DFT results

Rb4Au2ICl (P2/m) was studied in HSE, where its calculated smallest direct band-gap energy Eg,dir equals 3.28 eV, its calculated band-gap energy (incl. SOC) equals 3.24 eV and its calculated min. direct gap (incl. SOC) equals 3.24 eV. ordered MgTe₀.₂₅Se₀.₇₅ (R3m, No. 160) was studied in GW (G0W0@r2SCAN), where its calculated smallest direct band-gap energy Eg,dir equals 3.38 eV, its quasi-particle pole strength at the valence band top equals 0.79, its CBM quasiparticle weight Z equals 0.82, its calculated band-gap energy (incl. SOC) equals 3.12 eV and its calculated min. direct gap (incl. SOC) equals 3.12 eV.